Formula	Space group	Case	Functional	Result
Mg2Cr(PO4)2	P-1	-	r²SCAN+U	formation energy -2.7 eV/atom
Fe2Co intermetallic	Cmme, #67	(110) face, 5.8 Å film	PBE	mean distance to the nearest neighbour 2.393 Å; distance between the film's outermost nuclei 4.594 Å; shortest distance between two atoms 2.305 Å
cubic perovskite caesium calcium bromide	-	temperature: 300	self-consistent phonons (a learned potential corrected by PBEsol, on DFT's structure as the potential relaxed it when warm)	lowest static frequency in the superlattice at 300 K by SCPH in a potential corrected to PBEsol -3 cm⁻¹; static frequency of the softest mode that doubles the cell at 300 K by SCPH in a potential corrected to PBEsol -3 cm⁻¹; static frequency of the lowest optical mode at Γ at 300 K by SCPH in a potential corrected to PBEsol 38 cm⁻¹; static frequency of the lowest optical mode at Γ, if it's polar, at 300 K by SCPH in a potential corrected to PBEsol 38 cm⁻¹; anharmonicity σ at 300 K by SCPH as relaxed by a learned potential corrected to PBEsol 0.40; volume at 300 K by SCPH in a potential corrected to PBEsol 36.74 Å³ per atom
B2 RuSc	-	-	r2SCAN	density of states within about 0.2 eV of the Fermi level 0.793 states/eV per atom; mean Fermi velocity 5.906 10⁵ m/s; Drude plasma energy (mean over directions) 7.669 eV; resistivity times mean free path, ρλ (mean over directions) 6.422 10⁻¹⁶ Ω m²